We ran PBEsol on K2MgSiTe4 (I-4) and found that its unit cell volume is 570.5 Å³ and its number of formula units Z is 2.
We ran LDA on SnSiO4 (P21) and found that its conventional cell volume is 162.0 Å³ and its number of formula units Z is 2.
We ran PET-OMat-S (machine-learned potential) on InNbO4 (No. 65) and found that its unit-cell volume (Z = 2) is 155.2 Å³ and its volume per atom is 12.93 Å³.
We ran r2SCAN on alpha-ThSi2-type LaSi2 (No. 141) and found that its volume of the conventional unit cell (Z = 4) is 262.3 Å³ and its volume per atom is 21.86 Å³.